When Ba6Pt3Au [P21/m] is calculated with r²SCAN, the atomic volume is 37.6 A^3/atom.

When LaMg2PtSi [I4mm] is calculated with r²SCAN, the orbital-resolved DOS at EF for La 5d (eV⁻¹ per La atom) is 0.60, the orbital-resolved DOS at EF for La 4f (eV⁻¹ per La atom) is 0.066, the orbital-resolved DOS at EF for Pt 5d (eV⁻¹ per Pt atom) is 0.15 and the orbital-resolved DOS at EF for Si 3p (eV⁻¹ per Si atom) is 0.32.

When CrU2Se6 [P2_1/c] is calculated with r²SCAN, the abs(m_spin) on Cr (SOC) is 2.77 μ_B, the abs(m_spin) on U (SOC) is 1.69 μ_B and the total spin moment M_spin with spin–orbit coupling (SOC) is 5.89 μB per formula unit.

When Ba2MgB2S6 [C2/m] is calculated with PET-MAD-S 1.6 (machine-learned potential), the bulk modulus B0 is 44 GPa.

When free carriers (electrons) in silver tetrathiophosphate [Pmn2_1] is calculated with r2SCAN + spin-orbit coupling, the (PF/τ)_max (300 K) is 2.0 ×10¹⁰ W/(m K² s), the (PF/τ)_max (600 K) is 5.4 ×10¹⁰ W/(m K² s) and the (PF/τ)_max (900 K) is 11 ×10¹⁰ W/(m K² s).

When NaNbSe2 [P63/mmc] is calculated with r²SCAN, the one-dimensional rms displacement of Na atoms at 0 K is 0.067 angstrom, the one-dimensional rms displacement of Nb atoms at 0 K is 0.034 angstrom and the one-dimensional rms displacement of Se atoms at 0 K is 0.038 angstrom.

When HgBi2 [C2/c] is calculated with r2SCAN+rVV10, the intraband plasma frequency is 8.28 eV, the RMS Fermi velocity is 14.2 ×10⁵ m/s, the product of resistivity and mean free path is 10.5 ×10⁻¹⁶ Ω m², the smallest principal plasma frequency is 8.00 eV, the plasma frequency along the direction where it is highest is 8.82 eV and the product of bulk resistivity and mean free path (ρ0λ) along the optimal axis is 9.07 ×10⁻¹⁶ Ω m².

We ran HSE on PaSbO5 [C2/c] (remark: without LO-TO splitting) and found that its top zone-centre optical mode is 853 1/cm.

When Al2GeSe [I-42d] is calculated with HSE06 with spin-orbit coupling where it matters, over all directions, the me* is 0.40 m0.

We ran r²SCAN on Li2ScInS4 [P2/m] and found that its electric field gradient (EFG) Vzz at scandium nuclei is 0.55 ×10²¹ V/m², its Sc quadrupolar asymmetry parameter ηQ is 0.14, its Sc quadrupolar coupling magnitude is 2.91 MHz, its highest NQR transition frequency for Sc is 0.623 MHz, its electric field gradient (EFG) Vzz at indium nuclei is 2.37 ×10²¹ V/m² and its In quadrupolar asymmetry parameter ηQ is 0.22.

We ran r²SCAN on Ca3TaN3 [Cmcm] and found that its Fröhlich coupling constant α for electrons is 1.40, its polaron binding energy for electrons is 68 meV, its αh is 1.94, its Eb (hole polaron) is 97 meV and its mean longitudinal optical phonon energy is 46 meV.

When CeRuSi3 [I4mm] is calculated with r²SCAN, the intraband plasma frequency is 2.17 eV, the RMS Fermi velocity is 1.99 ×10⁵ m/s, the product of resistivity and mean free path is 25.5 ×10⁻¹⁶ Ω m², the smallest principal plasma frequency is 2.07 eV, the plasma frequency along the direction where it is highest is 2.36 eV and the product of bulk resistivity and mean free path (ρ0λ) along the optimal axis is 24.8 ×10⁻¹⁶ Ω m².

We ran r2SCAN with HSE06 band edges on Fe on Hf's site in Hf2ON2 [P1] (site 1a at 0.53 0.76 0.72) (remark: further charges may be stable) and found that its unpaired-spin count for q = +1 is 3, its unpaired-spin count for q = 0 is 4, its unpaired-spin count for q = -1 is 5 and its unpaired-spin count for q = -2 is 4.

We ran HSE on V_{Ba}× in BaPt2Zn2 [I4/mmm] (25 atoms/cell) and found that its electronic DOS in a window of about ±0.4 eV centered on the Fermi energy is 0.286 states/eV per atom.

We ran r2SCAN+rVV10 on the Ba2Nb5O9 (001)/WC (10-10) interface and found that its ideal work of separation (W_sep) is 2.88 J m⁻², its closest atomic contact across the interface is 2.27 angstrom and its contact potential is -2.74 eV.

When CoAsS [Pca21] is calculated with r2SCAN + spin-orbit coupling (remark: The undoped crystal's own electrons and holes change the coefficient by 10 μV/K or more up to 10¹⁸ per cm³ at 900 K, and the second set's often at heavier doping and lower temperature too. Those values hang on the gap, and on giving electrons and holes the same relaxation time. r2SCAN usually makes a gap too narrow. HSE06 gives these bands a gap of 1.73 eV), the undoped electrical conductivity over relaxation time at 600 K is 0.00053 ×10¹⁸ per Ω m s and the undoped electrical conductivity over relaxation time at 900 K is 0.033 ×10¹⁸ per Ω m s.